Computed values

Q: What does r2SCAN+rVV10 give for CsNaTlSb (space group R3m)?
A: The formation energy relative to the convex hull is 38 meV atom⁻¹, the atomisation energy per atom is 2.19 eV/atom, the theoretical density is 5.09 g/cm^3 and the formation energy with SOC is -0.428 eV/atom.

Task: estimate the r2SCAN with HSE06 band edges result for interstitial O in La2W2O9 (space group P-1) (in the growth that favours it most).
Answer: formation energy in the +3 charge state with the Fermi level at the valence band maximum -1.22 eV, formation energy in the +2 charge state with the Fermi level at the valence band maximum -0.43 eV, formation energy in the +1 charge state with the Fermi level at the valence band maximum 0.73 eV, formation energy in the 0 charge state with the Fermi level at the valence band maximum 2.10 eV and formation energy in the -1 charge state with the Fermi level at the valence band maximum 4.75 eV

Q: What does DFT-r2SCAN give for Na$_2$H$_4$InO$_4$Cl (space group P4/nmm)?
A: The theoretical band gap E$_g$ is 4.06 eV.

Q: What does DFT-r2SCAN give for Sr$_5$Ge$_2$N$_6$ (space group C2/c) (T = 300 K)?
A: The cutoff frequency for 50% of the phonon heat transport in 100 nm grains is 104 1/cm and the cutoff frequency for 90% of the phonon heat transport in 100 nm grains is 420 1/cm.

Task: estimate the DFT-r2SCAN result for Fe$_5$Pt$_3$ (space group Cmmm).
Answer: theoretical density 13.22 g/cm^3, decomposition energy ΔE$_d$ (compound minus competing phases) 32 meV atom⁻¹, atomisation energy per atom 5.29 eV/atom and DOS at the Fermi level 0.55 per eV per atom

Q: What does DFT-r2SCAN give for CeCd(PO$_4$)$_2$ (space group I-4m2)?
A: The mean Bader charge on cerium atoms is 2.55 e, the mean Bader charge on cadmium atoms is 1.50 e, the mean Bader charge on phosphorus atoms is 3.87 e and the mean Bader charge on oxygen atoms is -1.47 e.

Q: What does DFT-r2SCAN give for Ba$_2$Pt$_4$InAs$_3$ (space group P-4m2)?
A: The mean Bader charge on barium atoms is 1.31 e, the mean Bader charge on platinum atoms is -0.75 e, the mean Bader charge on indium atoms is 0.64 e and the mean Bader charge on arsenic atoms is -0.09 e.

Task: estimate the DFT-r2SCAN result for Ba$_7$Sr$_5$ (space group C2/m).
Answer: d$_{NN}$(Ba–Ba) 4.25 angstrom, minimum barium–strontium bond distance d$_{min}$ 4.25 angstrom and d$_{NN}$(Sr–Sr) 4.25 angstrom

Q: What does r2SCAN+U give for Ba$_3$CoRu$_2$O$_9$ (space group P-3m1)?
A: The average on-site harmonic force constant for barium is 117 N/m, the average on-site harmonic force constant for cobalt is 137 N/m, the average on-site harmonic force constant for ruthenium is 505 N/m and the average on-site harmonic force constant for oxygen is 163 N/m.

Task: estimate the r2SCAN + spin-orbit coupling result for CaP$_7$ (space group P2$_1$/c) (remark: The undoped crystal's own electrons and holes change the coefficient by 10 μV/K or more up to 10¹⁸ per cm³ at 900 K, and the second set's often at heavier doping and lower temperature too. Those values hang on the gap, and on giving electrons and holes the same relaxation time. r2SCAN usually makes a gap too narrow. HSE06 gives these bands a gap of 1.62 eV).
Answer: σ/τ (undoped, best-conducting axis, 600 K) 8.8e-05 ×10¹⁸ per Ω m s, σ/τ (undoped, best-conducting axis, 900 K) 0.0069 ×10¹⁸ per Ω m s, second-largest eigenvalue of the σ/τ tensor at zero doping and 600 K 8.3e-05 ×10¹⁸ per Ω m s, second-largest eigenvalue of the σ/τ tensor at zero doping and 900 K 0.0068 ×10¹⁸ per Ω m s, electrical conductivity divided by relaxation time (undoped, third-best conducting axis, 600 K) 4.8e-05 ×10¹⁸ per Ω m s and electrical conductivity divided by relaxation time (undoped, third-best conducting axis, 900 K) 0.0038 ×10¹⁸ per Ω m s

Task: estimate the DFT-HSE06 result for CaVTeO$_6$ (space group P-31c).
Answer: size of the largest magnetic moment inside any vanadium atomic sphere 0.79 Bohr magnetons

Q: What does DFT-r2SCAN give for Sr$_2$Cu$_3$GaAl$_4$ (space group P-4m2)?
A: The DOS(E$_F$) is 0.42 per eV per atom.

Q: What does SCAN+rVV10 give for ordered In$_{0.6}$Al$_{0.4}$As (space group R3m) (pressurized to 3 GPa)?
A: The theoretical lowest direct band-gap energy E$_{dir}$ is 0.819 eV.

Q: What does DFT-r2SCAN give for ZnSnF$_4$ (space group C2/c)?
A: The CBM effective mass is 1.20 m₀.

Task: estimate the DFT-r2SCAN result for Sr$_2$Pd$_4$As$_3$P (space group P-4m2).
Answer: reflectance dip wavelength 410 nm and reflectivity at the dip 21 %

Task: estimate the r2SCAN+rVV10 result for LaSbSe (space group Imm2).
Answer: real part of the relative permittivity at 633 nm 2.7 and dielectric loss factor ε″ at 633 nm wavelength 3.9

Task: estimate the r2SCAN+rVV10 result for BiInO$_2$(20-21) (space group P6$_3$/mmc).
Answer: surface energy per unit area 0.99 J/m²

Task: estimate the DFT-r2SCAN result for SrZnO2 (space group Pnma) (remark: without LO-TO splitting).
Answer: ω$_{max}$(Γ) 651 1/cm

Q: What does r2SCAN+rVV10 with HSE06 band edges give for a film of RuAl(100) on cubic GeTe(100) (remark: this method failed a lab check: a barrier's change between two metals on one substrate)?
A: The n-SBH is 0.00 eV and the p-SBH is 0.28 eV.

Task: estimate the DFT-r2SCAN result for CuGe$_2$P$_3$ (space group Cc).
Answer: average QTAIM atomic volume of Cu 14.2 Å^3, average QTAIM atomic volume of Ge 16.7 Å^3 and average QTAIM atomic volume of P 22.4 Å^3

Q: What does optB88-vdW give for MoN (space group P6$_3$/mmc) (+1.2% (10-10) biaxial strain)?
A: The average DOS within approximately ±0.2 eV of the Fermi level is 0.394 states/eV per atom.

Q: What does DFT (LDA) give for HgBe3S2Se2 (space group Pmm2) (+1.6% biaxial strain in the (001) plane)?
A: The strain-induced change in total energy is 3.063 meV atom⁻¹ and the average in-plane stress (tensile positive) is 1.765 GPa.

Task: estimate the DFT-r2SCAN result for AmMg$_2$FeH$_8$ (space group P-3m1).
Answer: magnetic moment at the Am site 6.18 Bohr magnetons and magnetic moment at the Fe site 0.11 Bohr magnetons

Q: What does DFT-r2SCAN give for LaCoAl (space group C2/m)?
A: The elastic constant C$_{46}$ is 4.5 GPa.

Q: What does DFT (LDA) give for Zn2SeS (space group P-4m2)?
A: The theoretical band gap E$_g$ is 1.78 eV.

Task: estimate the r2SCAN + spin-orbit coupling result for n-type carriers in monoclinic C14H6AgN7O3 (space group No. 8) (remark: The undoped crystal's own electrons and holes change the coefficient by 10 μV/K or more up to 10¹⁸ per cm³ at 900 K, and the second set's often at heavier doping and lower temperature too. Those values hang on the gap, and on giving electrons and holes the same relaxation time. r2SCAN usually makes a gap too narrow. HSE06 gives these bands a gap of 2.79 eV).
Answer: (PF/τ)_max (300 K) 10 ×10¹⁰ W/(m K² s), (PF/τ)_max (600 K) 14 ×10¹⁰ W/(m K² s) and (PF/τ)_max (900 K) 13 ×10¹⁰ W/(m K² s)

Task: estimate the DFT-r2SCAN result for SnTa(PO4)3 (space group R3c).
Answer: formation energy per atom -2.48 eV/atom

Q: What does DFT-r2SCAN give for LaCuAs (space group P6$_3$/mmc)?
A: The L* is 73, the CIE 1976 a* coordinate is -2, the CIELAB b* is 9 and the C*$_{ab}$ is 9.

Task: estimate the DFT-PBEsol result for TiNiCu$_2$ (space group P2$_1$/m).
Answer: average DOS within approximately ±0.2 eV of the Fermi level 0.682 states/eV per atom, isotropic shear modulus μ (Hill approximation) 49.75 GPa, VRH Young's modulus 135.9 GPa, energy relative to the P4/nmm phase 40.20 meV atom⁻¹, Hill-averaged Poisson ratio 0.365 and longitudinal sound speed in the polycrystalline material 5.428 km s⁻¹

Q: What does DFT-r2SCAN give for HfNi15Si4 (space group P4/mmm)?
A: The real part of the relative permittivity at 633 nm is -10 and the dielectric loss factor ε″ at 633 nm wavelength is 32.

Q: What does DFT-r2SCAN give for a neutral C-site vacancy in Ti$_2$AlC MAX phase (space group P6$_3$/mmc) (C-rich growth conditions)?
A: The formation energy of the unrelaxed defect is 3.44 eV and the change in net magnetic moment is 0.0 Bohr magnetons.

Q: What does DFT-r2SCAN give for Ti6Sn2C (space group Fm-3m)?
A: The average QTAIM atomic volume of Ti is 12.5 Å^3, the average QTAIM atomic volume of Sn is 28.7 Å^3 and the average QTAIM atomic volume of C is 14.0 Å^3.